{"compound": "orthorhombic GdAlO3(001) on top of monoclinic Ta2O5(100)", "method": "r2SCAN+rVV10 with HSE06 band edges", "remark": "4f levels left out", "valence offset (film less substrate) [eV]": 0.516, "conduction offset (film less substrate) [eV]": 2.67}
{"compound": "Ta8Nb2Pd", "space_group": "C2/m, #12", "method": "r2SCAN", "nearest neighbours (Ta–Ta) [Å]": 2.83, "nearest neighbours (Ta–Nb) [Å]": 2.84, "nearest neighbours (Ta–Pd) [Å]": 2.84}
{"compound": "Na3Ga(HPO4)(PO4)(OH)", "space_group": "C2/m, #12", "method": "HSE06", "calculated least direct gap [eV]": 6.11, "calculated band gap with spin-orbit coupling [eV]": 6.09}
{"compound": "Ca4Sb2Te", "space_group": "I-42d, #122", "system": "temperature: 300", "method": "Boltzmann equation in PET-MAD, on a structure that the potential relaxed and DFT didn't", "mean lattice thermal conductivity at 300 K by the Boltzmann equation in a learned potential [W/(m K)]": 1.63, "lattice thermal conductivity in its best direction at 300 K by the Boltzmann equation in a learned potential [W/(m K)]": 1.78, "lattice thermal conductivity in its worst direction at 300 K by the Boltzmann equation in a learned potential [W/(m K)]": 1.56, "ratio of the best direction's lattice thermal conductivity to the worst's at 300 K by the Boltzmann equation in a learned potential": 1.14, "mean lattice thermal conductivity with one isotope of each element at 300 K by the Boltzmann equation in a learned potential [W/(m K)]": 1.64, "mean width of the phonons, as a share of their frequency, at 300 K by the Boltzmann equation in a learned potential [%]": 2.14}
{"compound": "C12H8N2O4S3", "space_group": "P2_12_12, #18", "method": "r2SCAN + SOC", "r2SCAN gap with the coupling [eV]": 2.24}
{"compound": "RbKRuO4", "space_group": "P2_1/m, #11", "method": "HSE06", "calculated band gap [eV]": 2.69}
{"compound": "Rb2LaDySe4", "space_group": "P2/m, #10", "method": "r2SCAN+rVV10", "volume [Å³ per atom]": 31.8}
{"compound": "Ga3AlSe4", "space_group": "P6_3mc, #186", "system": "calculated at 600 K", "method": "r2SCAN+rVV10", "lattice thermal conductivity [W/(m K)]": 7.9, "isotopically pure lattice thermal conductivity [W/(m K)]": 8.1, "lattice thermal conductivity in 100 nm grains [W/(m K)]": 5.1, "lattice thermal diffusivity [mm²/s]": 4.8, "isochoric heat capacity [MJ/(m³ K)]": 1.65, "heat capacity weighted anharmonic linewidth percent of frequency": 1.8}
{"compound": "FeCuAl", "space_group": "P4/nmm, #129", "system": "parallel spins", "method": "PBEsol+SOC", "calculated band gap [eV]": 0.00}
{"compound": "Sc4As3Se", "space_group": "Cmmm, #65", "method": "r2SCAN", "electron phonon coupling lambda": 0.18, "three lowest branches share of lambda [%]": 9, "superconducting temperature [K]": 0.00, "superconducting temperature anisotropic [K]": 0.00, "Sommerfeld coefficient with phonon enhancement [mJ/(K² mol of formula units)]": 5.4, "states of both spins at Fermi level [per eV per atom]": 0.24}
{"compound": "PbTe2", "space_group": "Pa-3, #205", "system": "holes in the valence band", "method": "HSE06 + SOC", "highest power factor over relaxation time (with a coefficient of at least 100 microvolt per K, 600 K) [×10¹⁰ W/(m K² s)]": 6.8, "highest power factor over relaxation time (with a coefficient of at least 100 microvolt per K, 900 K) [×10¹⁰ W/(m K² s)]": 13}
{"compound": "Bi2Se3", "space_group": "C2/m, #12", "system": "interstitial sulfur (S_i)", "method": "r2SCAN+rVV10, against HSE06's band edges", "defect's acceptor level, above the valence-band top [eV]": 0.64, "defect's deepest level, from the nearer band edge [eV]": 0.21}
{"compound": "Bi2O2Te", "space_group": "I4/mmm", "method": "r2SCAN", "lowest optical phonon at the zone centre (negative if imaginary) [cm⁻¹]": 20.52}
{"compound": "Ba2FeUO6", "space_group": "Fm-3m", "method": "r2SCAN+U shifted to the HSE06 gap", "refractive index at long wavelengths": 2.13, "electronic permittivity": 4.52, "refractive index at 589 nm": 2.19, "Abbe number": 25, "onset of direct absorption at 1 per μm [eV]": 4.13, "calculated onset above band gap [eV]": 1.35}
{"compound": "ZnS", "space_group": "P3m1, #156", "system": "at p = 4 GPa", "experiment": "ZnS (phase not stated) at ambient pressure: band gap 3.68 eV (bulk, approximate value)", "method": "r2SCAN0", "calculated band gap [eV]": 4.54}
{"compound": "Rh3PtGa4", "space_group": "I4/mmm", "method": "r2SCAN", "volume [Å³ per atom]": 13.9}
{"compound": "C15 TiCr2", "system": "+0.5% uniaxial strain parallel to [111]", "method": "r2SCAN", "lowest optical phonon at the zone centre (negative if imaginary) [cm⁻¹]": 235.3}
{"compound": "CsAlBr4", "space_group": "Pnma, #62", "method": "r2SCAN+rVV10", "energy above hull [meV/atom]": 5, "cohesive energy [eV/atom]": 3.37, "density [g/cm³]": 3.64}
{"compound": "La2ZrRh4As3", "space_group": "P-4m2, #115", "method": "r2SCAN", "electrons per atom (filled shells, La 5d)": 2.2, "band centre from the Fermi level (filled shells, La 5d) [eV]": -2.68, "electrons per atom (filled shells, La 4f)": 0.2, "band centre from the Fermi level (filled shells, La 4f) [eV]": -2.01, "electrons per atom (filled shells, Zr 4d)": 3.0, "band centre from the Fermi level (filled shells, Zr 4d) [eV]": -2.77}
{"compound": "Ag3Mg2PtO6", "space_group": "C2/m, #12", "method": "r2SCAN", "bulk modulus [GPa]": 129}
{"compound": "BaAgSn", "space_group": "P63/mmc", "method": "r2SCAN", "electrons per atom (filled shells, Sn 5p)": 3.7, "band centre from the Fermi level (filled shells, Sn 5p) [eV]": -1.24}
{"compound": "Y2Se3", "space_group": "R-3, #148", "method": "HSE06", "calculated band gap [eV]": 2.70}
{"compound": "CrSCl", "space_group": "R3m, #160", "method": "r2SCAN+rVV10", "effective density of valence states at 300 K [per cm³]": 4.5e+20, "distance to the next valence band of its spin [eV]": 0.52, "distance to the valence top of the other spin [eV]": 0.76}
{"compound": "In2Ir2O7", "space_group": "Fd-3m", "method": "r2SCAN", "plasma frequency [eV]": 1.33, "rms Fermi velocity [×10⁵ m/s]": 1.42, "resistivity times mean free path [×10⁻¹⁶ Ω m²]": 44.0, "spin polarisation of current [%]": -100}